Calculated properties

When the (100) B2 ZrZn surface is calculated with the study of a molecule's splitting in DFT (r²SCAN, on a path from the gas that only a learned potential relaxed) (remark: on the Zr side of (100)), the kinetic barrier to dissociative adsorption of H2 gas with the r2SCAN meta-GGA is 0 eV.